Calculated properties

Ag3Ga (P-6m2) | r2SCAN with the coupling to phonons | Sommerfeld coefficient γ in r2SCAN: 3.13 mJ/(mol K²)